r2SCAN gives Mo13V6N20 [P-31m] (remark: the magnetic order is undecided) a magnetic moment of 1.47 μB per formula unit.
r²SCAN+rVV10 gives Ru3K4Cl12 [R-3m] a M_tot of 0.00 μB per formula unit.
r2SCAN gives CsLi3Ge4 [P-43m] a magnetic moment per formula unit of 0.00 μB.
r²SCAN+rVV10 predicts that Be2ZnSe3 [Cmc21] has a net magnetic moment of 0.00 μB per formula unit.
r2SCAN gives LaNi4Ir [Cmmm] a magnetic moment of 1.68 μB per formula unit.
HSE06 gives LiNaP2O6 [C222] a total spin moment of 0.00 μB per formula unit.
rMS-RPBEl gives Co2NpSi2 [I4/mmm] (remark: not the ground state) a M_tot per f.u. of 3.70 Bohr magnetons.
revPBE+D3 gives Heusler SnMnPd2 a magnetic moment per formula unit of 4.13 μB.